We ran r2SCAN+rVV10 on Pmc21 AlGaN2(010) on Fm-3m Ni(100) (remark: this method missed its lab check) and found that its bulk static ε$_{r}$ of the film material along the surface normal is 8.62 and its optical permittivity ε$_{opt}$ of the film material (bulk crystal, along the film normal) is 4.74. When the ZrO$_{2}$ (100) (Pca2$_{1}$)/TaC (100) (Fm$\bar{3}$m) interface is calculated with r2SCAN+rVV10 (remark: this method missed its lab check), the bulk static ε$_{r}$ of the film material along the surface normal is 21.5 and the optical permittivity ε$_{opt}$ of the film material (bulk crystal, along the film normal) is 4.96.